First-principles data

compound & symmetry & case & theory & remark & result \\
\hline
In0.1875Al0.125Ga0.6875P/GaAs0.25P0.75 on GaAs(001) & - & - & HSE06 with spin–orbit coupling & - & conduction band lineup (GaAs0.25P0.75 measured from In0.1875Al0.125Ga0.6875P) -0.0169 eV; valence band lineup (In0.1875Al0.125Ga0.6875P measured from GaAs0.25P0.75) -0.223 eV; theoretical band gap Eg of In0.1875Al0.125Ga0.6875P 1.89 eV; theoretical band gap Eg of GaAs0.25P0.75 1.65 eV \\
melt-quenched amorphous Hf0.51Al0.33Ta0.16O1.92 & - & - & r2SCAN+rVV10 & a learned potential made the glass & volumetric mass density 7.572 g/cm^3; tensile modulus 139.128 GPa; mean cation coordination number 5.751; mean bond length ⟨d⟩ 2.012 Å; per-atom formation energy -3.444 eV per atom \\
AsSc4Te3 & Cmmm, #65 & - & r2SCAN meta-GGA & - & theoretical band gap 0.0 eV \\
TlGeVCl6 & P312 & neutral O interstitial, 27-atom cell & r2SCAN meta-GGA & - & maximum host-atom displacement 1.724 Å \\
Al2As2Ga2PSb & P2, #3 & - & r2SCAN+SOC & - & E_form -0.4 eV per atom \\
MnO6Sr2Ta & P21/c, #14 & evaluated at temperature T = 600 K & r2SCAN+U & - & lattice thermal conductivity κL of an individual 100 nm crystallite along the a axis 2.0 W/(m·K); κL along b in a single 100 nm grain 2.0 W/(m·K); intragrain lattice thermal conductivity along c for a grain size of 100 nm 1.9 W/(m·K) \\
Tl4NpO5 & I4/m & - & r2SCAN meta-GGA & - & electron band mass 3.80 m₀ \\
As2CaMgSr & Cmc21, #36 & - & HSE06 with spin–orbit coupling & - & intrinsic Seebeck coefficient at 900 K with DOS scattering -401 μV K⁻¹ \\